{"compound": "KTl2Sb", "space_group": "Cmcm", "method": "r2SCAN+rVV10", "imaginary dielectric function ε2 (interband only) at 0.5 eV": 17, "imaginary dielectric function ε2 (interband only) at 0.75 eV": 18, "imaginary dielectric function ε2 (interband only) at 1 eV": 16, "imaginary dielectric function ε2 (interband only) at 1.25 eV": 14, "imaginary dielectric function ε2 (interband only) at 1.5 eV": 13, "imaginary dielectric function ε2 (interband only) at 2 eV": 19}
{"compound": "Li6Ir2Ge", "space_group": "R-3m", "method": "r2SCAN", "imaginary dielectric function ε2 (interband only) at 0.5 eV": 15, "imaginary dielectric function ε2 (interband only) at 0.75 eV": 10, "imaginary dielectric function ε2 (interband only) at 1 eV": 9.0, "imaginary dielectric function ε2 (interband only) at 1.25 eV": 15, "imaginary dielectric function ε2 (interband only) at 1.5 eV": 18, "imaginary dielectric function ε2 (interband only) at 2 eV": 19}